Calculated properties

r²SCAN+rVV10 gives monoclinic barium palladium arsenide Ba₆Pd₂As (C2/m) an elastic stiffness C44 of 6.0 GPa, an elastic stiffness C55 of 7.0 GPa, an elastic stiffness C66 of 4.4 GPa, an elastic stiffness C15 of -1.3 GPa, an elastic stiffness C25 of 2.3 GPa and an elastic stiffness C35 of 5.9 GPa.